| formula | space group | functional | first phononic band gap edge ratio from a machine-learned interatomic potential (upper/lower, 1 when there is no gap) | vibrational zero-point energy calculated with a machine learning force field [meV per atom] | vibrational entropy at 298 K by a learned potential [J/(mol K)] |
|---|---|---|---|---|---|
| PdSnGe | P3m1 | PET-MAD, harmonic, on a structure that the potential relaxed and DFT didn't | 1 | 26.6 | 112.8 |
| Cs4Pt | P21/m | a learned potential, harmonic, on a structure that the potential relaxed and DFT didn't | 1.28 | 8.4 | 341.5 |